DFT results

Within HSE06, a (010) slab of alpha-O7Sr2V2 (top layer O, then 2 O, from the bulk band edges) is found to have an E_vac − E_CBM of 3.48 eV.
A (101) slab of Cl4Cs2O2Ru [I4/mmm, No. 139] (11.6 Å film) was studied in HSE06, where its E_vac − E_CBM equals 4.01 eV.
The (11-20) surface of LiBeAs [P63mc] (9.6 Å film) was studied in rev-vdW-DF2, where its E_vac − E_CBM equals 3.50 eV.
A (30-1) slab of ordered Hg0.5Zn0.5S [Cm, No. 8] (top layer S, then Hg2Zn2S3, from the bulk band edges) was studied in r2SCAN, where its E_vac − E_CBM equals 5.06 eV.
A (11-20) slab of AlSbTeZn [R3m, No. 160] (top layer AlSbTeZn, then AlSbTeZn, from the bulk band edges) was studied in HSE06, where its E_vac − E_CBM equals 3.29 eV.
The (111) surface of Sr3Sn2O7 [Cmcm] (ending in half a plane of Sr over O, from the bulk band edges) was studied in r2SCAN, where its E_vac − E_CBM equals 1.54 eV.
Within HSE06, a (111) slab of Cl6Cs2Ge [Fm-3m, No. 225] (top layer Cs, then 3 Cl, from the bulk band edges) is found to have an E_vac − E_CBM of 3.95 eV.
Within HSE06, a (11-20) slab of In6O12W [R-3, No. 148] (top layer In, then O, O, In and O, from the bulk band edges) is found to have an E_vac − E_CBM of 3.10 eV.